First-principles data

Within a hydrogen-like model (on r2SCAN's band mass), Si replacing Bi in tetragonal β-Bi2O3 (remark: a hydrogen-like estimate) is found to have a donor ionisation energy EC − ED calculated with HSE06 of 0.00 eV and a HSE06 energy separation between the deepest defect level and the nearest band edge of 0.00 eV.